{"formula": "Fe3O4", "sg": "I41md", "xc": "DFT (r2SCAN)", "cell volume [Å³]": 293.2, "number of formula units Z": 4, "volume per atom [Å³]": 10.47}
{"formula": "NbRu3", "sg": "I4/mmm", "xc": "optB88-vdW", "cell volume (Z = 2) [Å³]": 118.9}
{"formula": "NiCo2O6", "sg": "C2/m", "xc": "r2SCAN+U+rVV10", "cell volume (18 atoms) [Å³]": 177.3, "volume per atom [Å³]": 9.850}
{"formula": "Ba2Sr2IrS6", "sg": "R32", "xc": "DFT (r2SCAN)", "cell volume (hexagonal axes) [Å³]": 1691, "number of formula units Z": 6}
{"formula": "C14 Be2Mo", "xc": "DFT (r2SCAN)", "cell volume (Z = 4) [Å³]": 124.3, "volume per atom [Å³]": 10.36}
{"formula": "Pb3CdSSe3", "sg": "Cm", "xc": "PET-MAD-S 1.6 (machine-learned potential)", "cell volume [Å³]": 434.0, "number of formula units Z": 2}
{"formula": "ZrTi3C4", "sg": "R-3m", "xc": "DFT (r2SCAN)", "cell volume (hexagonal axes, 24 atoms) [Å³]": 261.1}
{"formula": "MnSc3O6", "sg": "R-3", "xc": "DFT (r2SCAN)", "cell volume (hexagonal axes, Z = 6) [Å³]": 691.2, "volume per atom [Å³]": 11.52}
{"formula": "LaOs2", "sg": "P63/mmc", "xc": "revPBE+D3", "cell volume [Å³]": 224.3, "number of formula units Z": 4}
{"formula": "GeBi3SbTe7", "sg": "P3m1", "xc": "rev-vdW-DF2", "cell volume (12 atoms) [Å³]": 407.4, "volume per atom [Å³]": 33.95}
{"formula": "NaSnCl3", "sg": "Pnma", "xc": "r2SCAN+rVV10", "cell volume [Å³]": 509.6, "number of formula units Z": 4, "volume per atom [Å³]": 25.48}
{"formula": "L10 PtCd", "xc": "DFT (r2SCAN)", "cell volume (2 atoms) [Å³]": 34.02}
{"formula": "YWN2", "sg": "P-1", "xc": "r2SCAN+rVV10", "cell volume (16 atoms) [Å³]": 187.7, "volume per atom [Å³]": 11.73}
{"formula": "Mo3Ni", "sg": "Pm-3m", "xc": "DFT-PBEsol", "cell volume [Å³]": 56.00, "number of formula units Z": 1}
{"formula": "Cu3SnO4", "sg": "P1", "xc": "r2SCAN+rVV10", "cell volume [Å³]": 920.0, "number of formula units Z": 10}
{"formula": "Ca2SmTaO6", "sg": "P21", "xc": "DFT (r2SCAN)", "cell volume (Z = 2) [Å³]": 265.2}
{"formula": "chalcopyrite copper gallium sulfide", "sg": "I-42d", "xc": "PET-OMAD-S (machine-learned potential)", "cell volume [Å³]": 292.3, "number of atoms in the cell": 16}
{"formula": "Ba4TiTe2O12", "sg": "R-3m", "xc": "DFT (r2SCAN)", "cell volume (hexagonal axes) [Å³]": 796.3, "number of formula units Z": 3}
{"formula": "Ag2B", "sg": "Pnnm", "xc": "DFT-PBEsol", "cell volume (6 atoms) [Å³]": 87.03}
{"formula": "Cs2NaInCl6", "sg": "Fm-3m", "xc": "AM05", "cell volume (40 atoms) [Å³]": 1214, "volume per atom [Å³]": 30.35}
{"formula": "ordered Cd0.5Zn0.5O", "sg": "R3m", "xc": "DFT-PBE", "cell volume (hexagonal axes, 12 atoms) [Å³]": 175.3}
{"formula": "MnNi5", "sg": "P-62m", "xc": "hybrid DFT (HSE06)", "remark": "doubtful", "cell volume [Å³]": 70.07, "number of formula units Z": 1}
{"formula": "Cd2Zn3S2Te3", "sg": "R3m", "xc": "PET-OMat-S+D3(BJ) (machine-learned potential)", "cell volume (hexagonal axes, 30 atoms) [Å³]": 808.4}
{"formula": "WPt4Cu3", "sg": "I4/mmm", "xc": "DFT (r2SCAN)", "cell volume [Å³]": 224.3, "number of atoms in the cell": 16, "volume per atom [Å³]": 14.02}
{"formula": "Y4BS3", "sg": "R-3m", "xc": "r2SCAN+rVV10", "cell volume (hexagonal axes) [Å³]": 497.0, "number of formula units Z": 3}
{"formula": "Hf3V", "sg": "Cmcm", "xc": "DFT (r2SCAN)", "cell volume (16 atoms) [Å³]": 320.4}
{"formula": "α-Ga4GeO8", "sg": "C2/m", "xc": "DFT (r2SCAN)", "cell volume [Å³]": 283.7, "number of atoms in the cell": 26}
{"formula": "InMoO", "sg": "P2/m", "xc": "DFT (r2SCAN)", "cell volume [Å³]": 603.0, "number of atoms in the cell": 36}
{"formula": "RbTlCuAuI4", "sg": "C2", "xc": "r2SCAN+D3(BJ)", "cell volume [Å³]": 603.4, "number of atoms in the cell": 16}
{"formula": "ordered Ga0.5Al1.5O3", "sg": "R-3", "xc": "PET-OMAD-S (machine-learned potential)", "cell volume (hexagonal axes, 30 atoms) [Å³]": 283.0}
{"formula": "BaPb3", "sg": "R-3m", "xc": "PET-OMAD-S (machine-learned potential)", "cell volume (hexagonal axes, Z = 9) [Å³]": 1176}
{"formula": "BaCu4As2", "sg": "R-3m", "xc": "DFT (r2SCAN)", "cell volume (hexagonal axes, Z = 3) [Å³]": 376.0}